Computed values

- Zr2GeSi3 (C2221): r²SCAN cell volume V 407.0 Å³, number of formula units Z 4
- TaWRu3Co3 (P4mm, tetragonal): GGA-PBEsol cell volume V (Z = 1) 102.5 Å³
- Ta3W3C5 (Cm): r²SCAN volume of the conventional unit cell (22 atoms) 250.8 Å³
- ZrGaCd2 (I4/mmm): r²SCAN conventional cell volume 162.5 Å³, number of formula units Z 2, volume per atom 20.31 Å³